First-principles data

[r²SCAN+U] doubly ordered perovskite WNiHoNaO6, at 600 K: median mean free path of heat carriers = 24 nm, median group velocity of heat-carrying phonons = 2.8 km/s, median relaxation time of heat-carrying phonons = 7.5 ps
[r²SCAN] monoclinic Na2ZnSiO4 (sodium zinc orthosilicate) [No. 7], at 300 K: median mean free path of heat carriers = 54 nm, median group velocity of heat-carrying phonons = 3.3 km/s, median relaxation time of heat-carrying phonons = 14 ps
[r²SCAN] UO3 [P212121], at 600 K: median mean free path of heat carriers = 7.3 nm, median group velocity of heat-carrying phonons = 2.1 km/s, median relaxation time of heat-carrying phonons = 3.2 ps
[r²SCAN+U] Li2FeSiO4 [Pmn21], at 600 K: median mean free path of heat carriers = 23 nm, median group velocity of heat-carrying phonons = 3.3 km/s, median relaxation time of heat-carrying phonons = 5.6 ps
[r²SCAN] Gd2Ge2O7 [Fd-3m], at 600 K: median mean free path of heat carriers = 18 nm, median group velocity of heat-carrying phonons = 3.3 km/s, median relaxation time of heat-carrying phonons = 4.4 ps
[r²SCAN] CaTi2SnO6 [Amm2], at 300 K: median mean free path of heat carriers = 22 nm, median group velocity of heat-carrying phonons = 2.9 km/s, median relaxation time of heat-carrying phonons = 7.8 ps
[r²SCAN+rVV10] tetragonal InAuSe2 [No. 84], at 300 K: median mean free path of heat carriers = 9.9 nm, median group velocity of heat-carrying phonons = 1.4 km/s, median relaxation time of heat-carrying phonons = 8.0 ps
[r²SCAN+U] MnCrAsO6 [P42nm], at 300 K: median mean free path of heat carriers = 100 nm, median group velocity of heat-carrying phonons = 4.6 km/s, median relaxation time of heat-carrying phonons = 20 ps
[r²SCAN] Ga-jadeite (GaNaSi2O6), at 300 K: median mean free path of heat carriers = 28 nm, median group velocity of heat-carrying phonons = 3.9 km/s, median relaxation time of heat-carrying phonons = 6.7 ps
[r²SCAN] monoclinic ZnTeO4 [No. 15], at 300 K: median mean free path of heat carriers = 28 nm, median group velocity of heat-carrying phonons = 3.0 km/s, median relaxation time of heat-carrying phonons = 8.5 ps
[r²SCAN] rhombohedral SrSiF6 (strontium hexafluorosilicate) [No. 166], at 300 K: median mean free path of heat carriers = 4.7 nm, median group velocity of heat-carrying phonons = 2.5 km/s, median relaxation time of heat-carrying phonons = 1.6 ps
[r²SCAN+U] orthorhombic Cr2BaO4 [No. 59], at 600 K: median mean free path of heat carriers = 10 nm, median group velocity of heat-carrying phonons = 3.7 km/s, median relaxation time of heat-carrying phonons = 2.5 ps
[r²SCAN] trigonal InScCu2O4 [No. 164], at 600 K: median mean free path of heat carriers = 59 nm, median group velocity of heat-carrying phonons = 3.1 km/s, median relaxation time of heat-carrying phonons = 17 ps
[r²SCAN] stannite-type copper zinc silicon selenide, at 300 K: median mean free path of heat carriers = 180 nm, median group velocity of heat-carrying phonons = 2.4 km/s, median relaxation time of heat-carrying phonons = 54 ps
[r²SCAN] monoclinic ZrAsO4 [No. 8], at 600 K: median mean free path of heat carriers = 9.9 nm, median group velocity of heat-carrying phonons = 2.8 km/s, median relaxation time of heat-carrying phonons = 3.2 ps
[r²SCAN] NiCr3S6 [R-3], at 600 K: median mean free path of heat carriers = 15 nm, median group velocity of heat-carrying phonons = 3.1 km/s, median relaxation time of heat-carrying phonons = 4.5 ps